We ran r2SCAN+rVV10 with HSE06 band edges on a Se monovacancy in Mg3TeSe2 (space group Cc, no. 9) (site 4a at 0.39 0.25 0.63) (remark: further charges may be stable) and found that its number of singly occupied orbitals in the +2 charge state is 0.00, its number of singly occupied orbitals in the 0 charge state is 0.00 and its number of singly occupied orbitals in the -1 charge state is 1. When the (1 1 0) surface plane of SrCa3Ge2 (space group Pmc21, no. 26) (12.8 Å film) is calculated with DFT-r2SCAN, the nearest-neighbor distance averaged over all atoms is 3.029 Å, the slab thickness between the outermost nuclei is 11.88 Å and the closest atom–atom distance is 2.947 Å. When BaTe2(101)/MgB7(001) is calculated with r2SCAN+rVV10, the ideal work of separation is 1.86 J/m2, the closest atomic contact across the interface is 2.25 Å and the interface dipole barrier is -0.17 eV. When P on Si's site next to a vacancy of Ge in zinc-blende SiGe (space group F-43m) (an ordered alloy) is calculated with DFT-HSE06 (remark: P_Si–v_Ge(0) can rearrange into a lower defect; P_Si–v_Ge(-1) can rearrange into a lower defect), the (−/0) level relative to the valence band maximum is 0.38 eV and the (−/0) level's depth below the conduction band minimum is 0.71 eV. When Li4CeNp3S8 (space group R-3m) is calculated with DFT-r2SCAN, the energy above hull (E_hull) is 32 meV atom⁻¹, the atomization energy per atom is 4.88 eV atom⁻¹ and the mass density is 5.37 g/cm³. When TlTmS2 (space group R-3m, no. 166) is calculated with r2SCAN+rVV10, the average volume per atom is 24.9 Å³ per atom. When a neutral Mo monovacancy in Chevrel-phase Mo3S4 (Mo-rich) is calculated with DFT-r2SCAN, the E_f is 2.60 eV. When Fe3Pd5 (space group Cmmm, no. 65) is calculated with DFT-r2SCAN, the one-dimensional rms displacement of Fe atoms at 0 K is 0.045 Å and the one-dimensional rms displacement of Pd atoms at 0 K is 0.036 Å. We ran r2SCAN+rVV10 and r2SCAN on In7AlP8 (space group F-43m, no. 216) and found that its dominant Raman mode frequency is 305 cm-1, its integrated intensity of the strongest Raman line as a percentage of the total is 45, its Raman scattering efficiency of the most intense mode is 710 ×10⁻⁹ per cm per sr, its Raman efficiency summed over all modes is 1600 ×10⁻⁹ per cm per sr and its average ion-clamped dielectric constant is 9.20. When alpha-cobalt(II) metavanadate (at 600 K) is calculated with r2SCAN+U, the phonon thermal conductivity in the a direction inside one 100 nm grain is 2.1 W/mK, the lattice thermal conductivity along the b axis within a single 100 nm grain is 3.8 W/mK and the intragrain lattice thermal conductivity along c for a grain size of 100 nm is 2.1 W/mK. When GaAs/Ge on Ge(110) is calculated with HSE06 + SOC, the band offset VBM(first layer) − VBM(second layer) is -0.582 eV, the theoretical band gap Eg of the first layer is 1.31 eV and the theoretical band gap Eg of the second layer is 0.716 eV. As measured, the interface of GaAs with Ge has a valence band offset of 0.52 eV (in size, (100) face, Ge grown on c(8x2) GaAs at 425 C, XPS). We ran DFT-PBEsol on SrBa4O5 (space group C2/m, no. 12) (remark: doubtful) and found that its harmonic average of the effective mass of holes over crystal directions is 1.429 m_e.